r2SCAN+rVV10 gives Ni(O2)2F2 in Pca21 (remark: without LO-TO splitting) a highest phonon wavenumber at q = 0 (without LO–TO splitting) of 1529 cm-1.

rev-vdW-DF2 gives CaBi2S4 in R-3m a softest optical mode frequency at q = 0 (negative if unstable) of 32.19 cm-1.

r2SCAN+rVV10 with HSE06 band edges gives a film of YP (100) on hexagonal BN (0001) (remark: this method failed a lab check: a barrier's change between two metals on one substrate) an Ec − EF at the interface of 2.58 eV and an EF − Ev at the interface of 2.93 eV.

r2SCAN+rVV10 predicts that the (001) surface of CaBi2F12 in P-1 (ending in F over F and BiF) has a surface energy σ of 0.2 J/m².

HSE predicts that Ti2Ta2Ru2Co3Ni3 in Cm (remark: doubtful: it includes the strain energy of another functional's geometry) has a relative energy vs. R3m ordering of -5.558 meV/atom.

r²SCAN predicts that FeRuIr in Imm2 has a V/N of 13 Å³ per atom.

HSE gives Sr3PuRe2N8 in P-3m1 a theoretical smallest direct band-gap energy Eg,dir of 2.13 eV.

r2SCAN + SOC predicts that AgBSe2 in P-1 has a VB spin splitting of 0.00 meV, a linear-in-k valence-band spin-splitting parameter of 0.00 eV Å, a conduction-electron spin splitting of 0.00 meV and a coefficient α of the linear-in-k spin splitting in the conduction band of 0.00 eV Å.